Compound, Space group, Method, Bare intraband plasma frequency ħω_p [eV], Smallest eigenvalue of the unscreened plasma frequency tensor [eV], Lowest plasmon energy [eV], Solar energy absorption of an opaque layer [%], T_lum (film thickness 10 nm) [%], Hyperbolic bandwidth [eV]
Mg6Ir11B6, Pmmm, DFT-r2SCAN, 3.46, 2.53, 23.40, 50, 28, 0.00